DFT (LDA) predicts that titanium oxydifluoride (P4/mmm) has a unit cell volume (Z = 1) of 54.33 Å³.
PET-OMAD-S (machine-learned potential) predicts that InGaN2 (R3m) has a volume of the conventional unit cell (hexagonal axes) of 161.2 Å³ and a number of formula units Z of 3.
vdW-DF2 gives Mn3Ge (P6_3/mmc) a unit-cell volume (8 atoms) of 102.7 Å³.
r2SCAN+D3(BJ) gives Cd2SCl2 (P-3m1) a volume of the unit cell (Z = 1) of 113.9 Å³ and a volume per atom of 22.77 Å³.